First-principles data

Within r2SCAN, tetragonal BaPbSn2O6 (P4/mmm) is found to have a cell volume (10 atoms) of 138.7 Å³. Within r2SCAN, ScMn2 (Cmcm) is found to have a cell volume of 401.5 Å³ and a number of atoms in the cell of 24.